Calculated properties

compound	symmetry	system	functional	AMSET-predicted Seebeck coefficient α at n_h = 10¹⁹ cm⁻³ and T = 600 K [μV/K]	AMSET-calculated p-type power factor maximized over carrier concentration at 600 K [μW/(cm K²)]	maximum p-type power factor along the best axis at 600 K from AMSET [μW/(cm K²)]	p-type power factor anisotropy at 600 K (AMSET, best-axis peak over worst-axis value at the same doping)	peak p-type ZT at 600 K with an assumed lattice thermal conductivity
orthorhombic ordered Mg₀.₅Hg₀.₁₂₅Cd₀.₂₅Zn₀.₁₂₅Sb₂	I222, #23	temperature: 600, bands: hse06, carriers: holes, doping: 19	AMSET without the carriers' screening of phonons (r2SCAN's bands fitted to HSE06's, with spin-orbit coupling)	438	32.9	38.4	1.5	1.19